Computed values

NH₄BPO₄F in P2₁3, #198, electrons in the conduction band by HSE06 + spin-orbit coupling => thermopower at 600 K for a doping level of 1e+18 cm⁻³ -508 μV K⁻¹, thermopower at 600 K for a doping level of 1e+19 cm⁻³ -312 μV K⁻¹, thermopower at 600 K for a doping level of 1e+20 cm⁻³ -136 μV K⁻¹
palladium nitrate (Pd(NO₃)₂) in P2₁/c, #14, C_O, site 4e at 0.33 0.19 0.96 by r²SCAN+rVV10 with HSE06 band edges => emission linewidth at room temperature for hole capture by the -1 charge state 0.44 eV
Ca₂CrVO₇ in Cm, #8 by r²SCAN+U and HSE06 (remark: signs depend on the cell's orientation) => piezoelectric strain tensor component d11 3.9 pC/N, piezoelectric strain tensor component d12 -0.9 pC/N, piezoelectric strain tensor component d13 -2.1 pC/N, piezoelectric strain tensor component d15 -3.1 pC/N, piezoelectric strain tensor component d24 11.0 pC/N, piezoelectric strain tensor component d26 -8.0 pC/N
Hg₃GeO₂F₆ in P3̄m1, #164, (101̄1) surface, atoms: as cut by HSE06, as a correction to r²SCAN+rVV10 => E_vac − E_VBM (HSE06) 7.79 eV, surface HSE06 electron affinity 4.28 eV
LiGdAu2 in P63/mmc by r2SCAN => EFG V_zz (Li) 0.13 ×10²¹ V/m², η of the EFG at Li 0.01, abs(C_Q) for Li 0.128 MHz, max. NQR freq. (Li) 0.064 MHz, EFG V_zz (Gd) -9.48 ×10²¹ V/m², η of the EFG at Gd 0.03
FePSe in P2₁/c, #14, -1.5% uniaxial strain along [001] by PBEsol (remark: doubtful: the gap is so narrow that the bands may be inverted) => m_e* 1.86 m_e
Y₂GeWO₈ in I4̄, #82 by r2SCAN (remark: signs depend on the cell's orientation) => 41 component of the linear electro-optic tensor r -3.19 pm/V, 63 component of the linear electro-optic tensor r -2.72 pm/V, 13 component of the linear electro-optic tensor r -1.91 pm/V, 51 component of the linear electro-optic tensor r -1.09 pm/V
Ga₃O₃(AsO₄) in R3m, #160 by derived from AMSET without the carriers' screening of phonons (r²SCAN's bands fitted to HSE06's, with spin-orbit coupling), and from the phonons' Boltzmann equation (r²SCAN) => peak n-type ZT at 900 K with the lattice thermal conductivity scaled from 300 K 0.1192